First-principles data

| Formula | Space group | Theory | Cell volume per atom [Å3/atom] |
|---|---|---|---|
| Tl3YU2Te6 | C2/m | r2SCAN+rVV10 | 35.2 |
| rhombohedral Tl2BaTe2 | R-3m, #166 | HSE06+D3 | 36.9 |